According to DFT-HSE06, CsPCl4 (C2/m) has a calculated band gap of 4.5 eV. At the DFT-HSE06 level, Sr2FeH6 (Fm-3m) shows a calculated band gap of 3.7 eV. At the DFT-HSE06 level, Fr$_{2}$MnSe$_{2}$ (Ibam) shows a calculated band gap of 2.7 eV. According to DFT-r2SCAN, Ta4Fe2C (Fd-3m) has a calculated band gap of 0.0 eV. At the GW (G0W0 from r2SCAN) level, BiScO$_{3}$ (R3c) shows a calculated band gap of 4.6 eV. According to DFT-r2SCAN, Ti$_{2}$RhIr (Cmcm) has a calculated band gap of 0.0 eV. At the DFT-HSE06 level, Sr$_{5}$Bi$_{3}$O (I4/mcm) shows a calculated band gap of 0.1 eV. According to DFT-HSE06, Ni$_{2}$SiSe$_{4}$ (Fd$\bar{3}$m) has a calculated band gap of 0.0 eV. According to DFT-HSE06, ZnTeO$_{4}$ (P2$_{1}$/c) has a calculated band gap of 2.7 eV. At the r2SCAN+rVV10 level, Tl$_{3}$Dy$_{2}$SbTe$_{6}$ (C2/m) (remark: 4f levels left out) shows a calculated band gap of 0.5 eV. According to HSEsol, Ta$_{2}$Nb$_{3}$Au (Cmmm) has a calculated band gap of 0.0 eV. According to DFT-HSE06, Tl$_{2}$CaPaTe$_{4}$ (P2/m) has a calculated band gap of 1.1 eV. According to DFT-PBEsol, AlN (P4$_{2}$/mnm) has a calculated band gap of 3.7 eV. When AlN (2H, P63mc) is measured, the band gap is 6.2 eV (300 K). At the DFT-HSE06 level, Y4GeSiS2 (I-4m2) shows a calculated band gap of 0.0 eV. According to WC, TaPd$_{2}$ (Cmcm) (+0.8% equibiaxial strain in (001)) has a calculated band gap of 0.0 eV. According to DFT-HSE06, Sn$_{4}$GeS$_{6}$ (Cc) has a calculated band gap of 1.7 eV.